Simulation summary

ThNi<sub>2</sub>H<sub>4</sub> (space group P6/mmm) by r2SCAN (remark: the magnetic order is undecided) → magnetic moment 0.66 μB/formula unit
LaNpTe<sub>6</sub> (space group Amm2) by r²SCAN+rVV10 → magnetic moment 0.00 μB/formula unit
Mo<sub>4</sub>Ni<sub>2</sub>N (space group Fd-3m) by r2SCAN → magnetic moment 0.00 μB/formula unit
KAgSnS<sub>3</sub> (space group Pc) by r2SCAN → magnetic moment 0.00 μB/formula unit
K<sub>2</sub>NiF<sub>4</sub> (space group I4/mmm) by LDA (remark: other calculations of this phase find no net moment) → magnetic moment 1.99 μB/formula unit
CoCu<sub>2</sub>Be<sub>2</sub> (space group I4/mmm) by r2SCAN → magnetic moment 0.00 μB/formula unit
FeTiO<sub>3</sub> (space group Cc) by r²SCAN+U → magnetic moment 0.00 μB/formula unit
CsCl-type CsH (space group Pm-3m) by r2SCAN → magnetic moment 0.00 μB/formula unit